1. cubic uranium dioxide: BLYP net moment 2.00 μB/formula unit